- Ta2Ni9Zn in No. 123: DFT (r2SCAN) unscreened free-carrier plasma energy ħω_p 2.24 eV, minimum unscreened ħω_p over polarizations 1.82 eV, lowest plasmon energy 16.24 eV, solar energy absorption of an opaque layer 37 %, T_vis of a 10 nm film 12 %, hyperbolic bandwidth 0.00 eV
- Si2GeSn in No. 160, at 8 GPa: GFN1-xTB (tight binding) cell volume per atom 23 Å³/atom
- NbCu2 in No. 227: DFT (r2SCAN) K0 177 GPa
- Sr2Pd3AgSn4 in P-4m2: DFT (r2SCAN) shortest Pd–Sn bond length 2.66 angstrom, shortest Ag–Sn bond length 2.73 angstrom, shortest Sr–Sn bond length 3.53 angstrom
- Cd0.25Zn0.75GeP2 in I-42d, random alloy: hybrid DFT (HSE06) calculated energy band gap 1.9 eV
- MgInAlS4 in I-4: r2SCAN+rVV10 rigidity modulus 19 GPa, Young modulus 49 GPa
- La4CoRh in C2/m: DFT (r2SCAN) Fermi-level DOS projected onto La 5d orbitals (per eV per La atom) 0.98, Fermi-level DOS projected onto La 4f orbitals (per eV per La atom) 0.084, Fermi-level DOS projected onto Co 3d orbitals (per eV per Co atom) 0.20, Fermi-level DOS projected onto Rh 4d orbitals (per eV per Rh atom) 0.099
- InGa2Te2Se in Cm, +1.5% biaxial strain in the (001) plane: r2SCAN+D3(BJ) (remark: without LO-TO splitting) top zone-centre optical mode 278 cm⁻¹